DFT results

Q: What does r2SCAN with spin-orbit coupling give for KCaCl3 (Pnma)?
A: The spin splitting at the valence edge in r2SCAN is 0.000 meV, the Rashba coefficient of the valence edge in r2SCAN is 0.00 eV Å, the spin splitting at the conduction edge in r2SCAN is 0.000 meV, the Rashba coefficient of the conduction edge in r2SCAN is 0.00 eV Å and the valley splitting of the valence edge in r2SCAN is 0.000 meV.

Task: estimate the DFT-PBEsol result for SnSiO$_4$ (Cmmm, no. 65) (-3% equibiaxial strain in (100)).
Answer: lowest optical phonon at the zone centre (negative if imaginary) 112.6 cm⁻¹